{"formula": "SiAs4Te7", "sg": "P-3m1", "xc": "r2SCAN+rVV10", "states at Fermi level with spin-orbit coupling [per eV per atom]": 0.02}
{"formula": "NbBO4", "sg": "I4_1/amd, tetragonal", "xc": "MPB, on r2SCAN with the gap of HSE06", "least pitch of two waveguides at 450 nm [nm]": 595}
{"formula": "amorphous In71Ga23Sn6 oxide", "xc": "r2SCAN+rVV10", "remark": "a learned potential made the glass", "density [g/cm³]": 6.58}
{"formula": "ScMg3Pt3", "sg": "Cmmm, orthorhombic", "xc": "DFT (r2SCAN)", "mean Bader charge (Sc) [e]": 1.60, "mean Bader charge (Mg) [e]": 1.55, "mean Bader charge (Pt) [e]": -2.08}
{"formula": "Cs2Cd(SeO3)2", "sg": "R-3m, rhombohedral", "case": "conduction-band electrons", "xc": "HSE06 + SOC", "Seebeck coefficient at 300 K (doping 1e+18 per cm³) [μV/K]": -462, "Seebeck coefficient at 300 K (doping 1e+19 per cm³) [μV/K]": -268, "Seebeck coefficient at 300 K (doping 1e+20 per cm³) [μV/K]": -103, "Seebeck coefficient at 300 K (doping 1e+21 per cm³) [μV/K]": -17}
{"formula": "LaNi2GaGe", "sg": "P4/nmm, tetragonal", "xc": "DFT (r2SCAN)", "states at the Fermi level per eV per atom of its element (Ge 4p)": 0.59}
{"formula": "KPb2MnBr8", "sg": "P2/m", "xc": "r2SCAN+U+rVV10", "nearest neighbours (Mn–Br) [Å]": 2.59, "nearest neighbours (Pb–Br) [Å]": 2.95, "nearest neighbours (K–Br) [Å]": 3.12}
{"formula": "FrGdO2", "sg": "P6_3/mmc, hexagonal", "xc": "DFT (r2SCAN)", "energy above hull [meV/atom]": 6, "density [g/cm³]": 8.62, "formation energy with spin-orbit coupling [eV/atom]": -2.722}
{"formula": "Rb5RhTeO2", "sg": "P4/mmm, tetragonal", "xc": "hybrid DFT (HSE06)", "calculated band gap [eV]": 2.5}
{"formula": "In2TeSe2", "sg": "C2/m, monoclinic", "case": "holes", "xc": "r2SCAN + SOC", "remark": "The undoped crystal's own electrons and holes change the coefficient by 10 μV/K or more up to 10¹⁸ per cm³ at 600 K and up to 10¹⁹ at 900 K, and the second set's often at heavier doping and lower temperature too. Those values, of which some even have their sign reversed, hang on the gap, and on giving electrons and holes the same relaxation time. r2SCAN usually makes a gap too narrow. HSE06 gives these bands a gap of 0.91 eV", "Seebeck coefficient at 900 K (doping 1e+18 per cm³) [μV/K]": -52, "Seebeck coefficient at 900 K (doping 1e+19 per cm³) [μV/K]": 353, "Seebeck coefficient at 900 K (doping 1e+20 per cm³) [μV/K]": 226, "Seebeck coefficient at 900 K (doping 1e+21 per cm³) [μV/K]": 59}
{"formula": "SnSe2/GaTe van der Waals heterostructure", "xc": "r2SCAN+rVV10", "binding energy [meV/Å²]": 12.19, "spacing [Å]": 3.656, "interface dipole [eV]": 0.127}
{"formula": "AgCuCdSiS4", "sg": "I-4, tetragonal", "xc": "Hartree-Fock", "remark": "doubtful: it relaxed to a cell whose proportions differ from the given one's by over 8%", "elastic constant C33 [GPa]": 59.84, "elastic constant C44 [GPa]": 23.92, "Poisson's ratio (Hill average)": 0.308, "longitudinal speed of sound in a polycrystal [km/s]": 4.442, "transverse speed of sound in a polycrystal [km/s]": 2.340, "elastic Debye temperature [K]": 270.6}
{"formula": "C15 TaCo2", "xc": "DFT (r2SCAN)", "site moments (Ta) [μB]": 0.23, "site moments (Co) [μB]": 1.52}
{"formula": "Ti5AgAl4", "sg": "P4/mmm, tetragonal", "xc": "DFT (r2SCAN)", "mean Bader charge (Ti) [e]": 0.83, "mean Bader charge (Ag) [e]": -0.99, "mean Bader charge (Al) [e]": -0.79}
{"formula": "KAgCdS2", "sg": "P2/c, monoclinic", "xc": "r2SCAN+rVV10", "electron mass (at 10° from the normal to the bc plane) [m_e]": 0.32, "electron mass (at 10° from c) [m_e]": 0.45, "electron mass (along b) [m_e]": 1.1}
{"formula": "Zr5GaSn2", "sg": "I4/mcm", "xc": "DFT (r2SCAN)", "energy of formation [eV/atom]": -0.6}
{"formula": "HoFe3Ge2", "sg": "P6_3/mmc, hexagonal", "xc": "r2SCAN+DMFT at 600 K with a fixed double counting, paramagnetic, with an assumed rate for phonons", "resistivity at 600 K by DMFT [μΩ cm]": 209, "paramagnet's Seebeck coefficient at 600 K by DMFT [μV/K]": -25}
{"formula": "C2H6TeI2", "sg": "C2/c, monoclinic", "xc": "r2SCAN+rVV10", "bulk over shear modulus": 2.56, "longitudinal sound speed [km/s]": 2.02, "transverse sound speed [km/s]": 1.02, "mean sound speed [km/s]": 1.14, "Debye temperature [K]": 130, "minimum lattice thermal conductivity [W/(m K)]": 0.33}
{"formula": "Ta5VRh2", "sg": "P-4m2, tetragonal", "xc": "DFT (r2SCAN)", "unscreened plasma energy of free electrons [eV]": 3.60, "least unscreened plasma energy over polarisations [eV]": 3.53, "lowest plasmon [eV]": 22.95, "plasmonic quality −ε1/ε2 at 633 nm": 0.05, "sunlight absorbed by an opaque piece [%]": 34, "daylight through a 10 nm film [%]": 10}
{"formula": "γ-Nb4N3", "sg": "I4/mmm, tetragonal", "case": "(110) face", "xc": "DFT (PBEsol)", "surface energy [J/m2]": 2.6}
{"formula": "Mg2CdZnO4", "sg": "R3m, rhombohedral", "case": "+1% uniaxial strain along [0001]", "xc": "DFT (PBEsol)", "mean transverse strain [%]": -0.260}
{"formula": "ThMgC", "sg": "P4/nmm, tetragonal", "xc": "DFT (r2SCAN)", "net moment [μB/atom]": 0.0}
{"formula": "La2AuZn2", "sg": "C2/m, monoclinic", "xc": "DFT (r2SCAN)", "electrons per atom (filled shells, Zn 3d)": 9.9, "band centre from the Fermi level (filled shells, Zn 3d) [eV]": -7.36}
{"formula": "CaLaTi2O6", "sg": "Pc, monoclinic", "xc": "r2SCAN+U", "effective density of valence states at 300 K [per cm³]": 2.2e+20, "distance to the next valence band of its spin [eV]": 0.00}